Computed values

Calculations on Sc2BiSbTe6 (Pm) with HSE06+D3 yield a cell volume (Z = 1) of 313.7 Å³ and a volume per atom of 31.37 Å³.
With mBEEF, we obtain for Au2NbV (P4/mmm) a cell volume (4 atoms) of 63.64 Å³.